Calculated properties

Q: What does DFT-r2SCAN give for CrB-type BNi?
A: The shear modulus is 121 GPa and the Young's modulus is 318 GPa.

Task: estimate the PBEsol+DMFT at 600 K with a fixed double counting result for Mg3TiPd2 (Fd-3m) (double counting: fixed, kelvin: 600).
Answer: magnetic ions' share of the states at the poorer edge of the gap by DMFT, taken as 0 if there is no gap or a wide band sets it 0.00 %